A Zr substitutional on Sc in cubic CdSc2Se4 [Fd-3m] was studied in r2SCAN+rVV10 with HSE06 band edges, where its transition level ε(+1/0) measured from the VBM equals 1.34 eV and its donor ionization energy (+1/0) equals 0.01 eV.